crystal, symmetry, method, remark, result
"a-C:H (5 at.% H, ρ = 3.355 g/cm³)", -, r2SCAN+rVV10, a learned potential made the glass, elastic modulus (E) 917 GPa; CN_avg 3.87; average bond distance 1.524 Å; per-atom formation energy 0.564 eV atom⁻¹; scalar pressure 21 GPa
a-CH (ρ = 1.538 g/cm³), -, r2SCAN+rVV10, a learned potential made the glass, elastic modulus (E) 57.616 GPa; CN_avg 3.395; average bond distance 1.477 Å; per-atom formation energy 0.067 eV atom⁻¹; scalar pressure 4.127 GPa
amorphous C63B23H14 at 1.916 g/cm³, -, r2SCAN+rVV10, a learned potential made the glass, elastic modulus (E) 180.570 GPa; CN_avg 3.399; average bond distance 1.526 Å; per-atom formation energy 0.354 eV atom⁻¹; scalar pressure 0.779 GPa
Cu2ZnMnIn2O6, Pm, r2SCAN+U, -, elastic modulus (E) 97 GPa
"a-B–N (74 at.% B and 26 at.% N, ρ = 2.911 g/cm³)", -, r2SCAN+rVV10, a learned potential made the glass, elastic modulus (E) 499.153 GPa; CN_avg 4.753; average bond distance 1.678 Å; per-atom formation energy -0.279 eV atom⁻¹; scalar pressure 8.653 GPa